DFT results

According to DFT-r2SCAN, Sr as a dilute alloying solute in hexagonal AlHf4N3 in P63/mmc has a heat of solution of strontium on the hafnium sublattice of 1.78 eV, an E_sol(Sr_Hf) at the solubility limit of 1.78 eV and a relaxation volume of Sr on the Hf site of 8.4 Å^3.